Simulation summary

Calculations on MnY2O2Se2 (P-4m2, No. 115) with r2SCAN+SOC yield a magnetic anisotropy constant K of -0.13 MJ/m³ and a magnetic anisotropy ΔE of -0.11 meV per magnetic atom. With r2SCAN+SOC, we obtain for AlCo5 (C2/m, No. 12) a magnetic anisotropy constant K of 0.28 MJ/m³, a magnetic anisotropy ΔE of 0.024 meV per magnetic atom, a μ₀H_a of 0.46 T, a hardness parameter κ of 0.39, an upper limit of the energy product of 390 kJ/m³ and a magnetization due to electron spin of 1.52 T. With r2SCAN+SOC, we obtain for FeCrLaC2 (I-4m2, No. 119) a magnetic anisotropy constant K of 1.04 MJ/m³, a magnetic anisotropy ΔE of 0.21 meV per magnetic atom, a μ₀H_a of 5.4 T, a hardness parameter κ of 2.34, an upper limit of the energy product of 48 kJ/m³ and a magnetization due to electron spin of 0.49 T. With r2SCAN+SOC, we obtain for Pd5Rh2Fe4 (C2/m, No. 12) a magnetic anisotropy constant K of 0.23 MJ/m³, a magnetic anisotropy ΔE of 0.054 meV per magnetic atom, a μ₀H_a of 0.46 T, a hardness parameter κ of 0.43, an upper limit of the energy product of 284 kJ/m³ and a magnetization due to electron spin of 1.24 T. With r2SCAN+SOC, we obtain for Pt3Rh3V2 (Pmmm, No. 47) a magnetic anisotropy constant K of 1.25 MJ/m³, a magnetic anisotropy ΔE of 0.44 meV per magnetic atom and a magnetization due to electron spin of 0.11 T. Calculations on HfFe4P2 (P42/mnm) with r2SCAN+SOC yield a magnetic anisotropy constant K of 0.72 MJ/m³, a magnetic anisotropy ΔE of 0.10 meV per magnetic atom, a μ₀H_a of 1.5 T, a hardness parameter κ of 0.79, an upper limit of the energy product of 291 kJ/m³ and a magnetization due to electron spin of 1.21 T. With r2SCAN+SOC, we obtain for Al2Ir2CoMnV2 (P-4m2, No. 115) a magnetic anisotropy constant K of -2.63 MJ/m³ and a magnetic anisotropy ΔE of -0.43 meV per magnetic atom. With r2SCAN+SOC, we obtain for Ir5Cr (Cmmm, No. 65) a magnetic anisotropy constant K of 4.66 MJ/m³, a magnetic anisotropy ΔE of 2.4 meV per magnetic atom and a magnetization due to electron spin of 0.16 T. With r2SCAN+SOC, we obtain for scacchite (MnCl2) (R-3m, No. 166) a magnetic anisotropy constant K of -0.47 MJ/m³ and a magnetic anisotropy ΔE of -0.20 meV per magnetic atom. Calculations on MnCo3O8 (P63mc, No. 186) with r2SCAN+SOC yield a magnetic anisotropy constant K of -0.23 MJ/m³ and a magnetic anisotropy ΔE of -0.041 meV per magnetic atom. With r2SCAN+SOC, we obtain for PdMnTe2 (R3m, No. 160) a magnetic anisotropy constant K of 1.92 MJ/m³, a magnetic anisotropy ΔE of 1.2 meV per magnetic atom, a μ₀H_a of 11 T, a hardness parameter κ of 3.67, an upper limit of the energy product of 36 kJ/m³ and a magnetization due to electron spin of 0.42 T. With r2SCAN+SOC, we obtain for CuPt4Ni (P4/mmm, No. 123) a magnetic anisotropy constant K of -2.44 MJ/m³, a magnetic anisotropy ΔE of -1.3 meV per magnetic atom and a magnetization due to electron spin of 0.27 T.